Simulation summary

compound & symmetry & system & functional & remark & result \\
\hline
CaLaGa3OS6 & P21 & - & r2SCAN shifted to the HSE06 gap & - & n$_b$(589 nm) 2.28; index of refraction for c-polarized light (589 nm) 2.28; refractive index n along [100] at λ = 589 nm 2.38 \\
Mn2TiGe & Fm-3m & double counting: fixed, bands: pbesol, kelvin: 600 & PBEsol+DMFT at 600 K with a fixed double counting, paramagnetic & - & band gap of the paramagnetic state from DMFT 0.0 eV; DMFT quasiparticle mass enhancement m*/m$_b$ 2.70; electronic specific heat coefficient γ per formula unit from dynamical mean-field theory 35.6 mJ/(mol K²); largest long-time local moment (z component, paramagnetic DMFT) 1.40 μ_B; maximum root-mean-square z component of the instantaneous local moment in DMFT 2.40 μ_B \\
BaCaLuSn$_2$Se & Pmmn & - & r2SCAN+rVV10 & - & density ρ 6.18 g cm⁻³; E$_{hull}$ (compound itself excluded from the hull) 86 meV per atom; E$_{coh}$ 4.34 eV atom⁻¹; electronic density of states at the Fermi level N(E$_F$) 0.42 per eV per atom \\
Sc6FeTe2 & P-62m & - & DFT (r2SCAN) & - & elastic constant C$_{11}$ 124 GPa; elastic constant C$_{12}$ 56.2 GPa; elastic constant C$_{13}$ 43.9 GPa; elastic constant C$_{33}$ 103 GPa; elastic constant C$_{44}$ 57.6 GPa \\
YRhF6 & R-3 & - & DFT (r2SCAN) & - & formation energy relative to the convex hull 67 meV per atom; E$_{coh}$ 4.94 eV atom⁻¹; density ρ 4.33 g cm⁻³ \\
monolayer PtTeS stacked on monolayer MoSeS & - & - & r2SCAN+rVV10 with HSE06 band edges & - & conduction-band offset (PtTeS minus MoSeS) -0.838 eV \\
stannite Cu2HgSiTe4 & I-42m & electrons & HSE06 with spin–orbit coupling & - & thermoelectric power (TEP) at 600 K with doping of 1e+18 per cubic centimetre -445 μV/K; thermoelectric power (TEP) at 600 K with doping of 1e+19 per cubic centimetre -254 μV/K; thermoelectric power (TEP) at 600 K with doping of 1e+20 per cubic centimetre -100 μV/K \\
CsAs2Se3 & Pnma & - & r2SCAN+rVV10 with HSE06 band edges & only lower bounds & n-type pinning energy below the conduction band minimum 0.42 eV \\
Zr2AuCu & Cmmm & - & DFT (r2SCAN) & - & lowest optical-branch frequency at the BZ center (negative for an imaginary mode) 71.17 cm^-1 \\
CoNi$_2$Rh & I4/mmm & - & DFT (r2SCAN) & - & abs(C$_Q$) for Ni 8.88 MHz; highest nuclear quadrupole resonance frequency of nickel 4.44 MHz; Rh-site V$_{zz}$ -1.75 ×10²¹ V/m²; Rh-site field-gradient asymmetry parameter 0.00 \\
RbFe2As2 & I4/mmm & - & DFT (PBEsol) & - & volume 20 Å³ per atom \\
sulvanite Cu$_3$VS$_4$ & P-43m & native Cu interstitial & hybrid DFT (HSE06) & - & (+/0) defect level above the top of the valence band 1.22 eV; (+/0) defect level below the bottom of the conduction band 0.82 eV \\